{"formula": "NaTlPuCl₆", "sg": "P3̄1c, #163", "xc": "r2SCAN+rVV10", "hole effective mass m_h* in the (001) plane [m₀]": 2.9, "hole mass parallel to the c-axis [m₀]": 2.5}
{"formula": "RbMgInBr₆", "sg": "P3̄1c, #163", "xc": "r2SCAN+rVV10", "hole effective mass m_h* in the (001) plane [m₀]": 3.0, "hole mass parallel to the c-axis [m₀]": 24}
{"formula": "Mn₃Sn₃Te₂O₁₆", "sg": "Cm, #8", "xc": "r2SCAN+U", "effective mass of holes in the a direction [m₀]": 1.8, "hole effective mass along the b axis [m₀]": 3.9}
{"formula": "C₅H₆AgN₃O₂", "sg": "Fdd2, #43", "xc": "r2SCAN+rVV10", "hole mass parallel to the c-axis [m₀]": 4.6, "effective mass of holes in the a direction [m₀]": 7.2}
{"formula": "SrGaBrCl₂", "sg": "P2₁/m, #11", "xc": "r2SCAN+rVV10", "hole effective mass at 6° from the a axis [m₀]": 1.7, "hole effective mass m_h* at 6° from the (001) normal [m₀]": 2.6, "hole effective mass along the b axis [m₀]": 6.7}
{"formula": "Li2PaIrO6", "sg": "R-3", "xc": "r2SCAN meta-GGA", "hole effective mass m_h* in the (001) plane [m₀]": 3.0, "hole mass parallel to the c-axis [m₀]": 4.2}
{"formula": "ZnCoSnF₆", "sg": "P312, #149", "xc": "r2SCAN+U", "hole effective mass m_h* in the (001) plane [m₀]": 1.6, "hole mass parallel to the c-axis [m₀]": 1.7}
{"formula": "CoTi(SO₄)₃", "sg": "Cc, #9", "xc": "r2SCAN+U", "m_h* at 2° from [101̄] [m₀]": 40, "hole effective mass along the b axis [m₀]": 41, "hole effective mass m_h* at 20° from the (001) normal [m₀]": 49}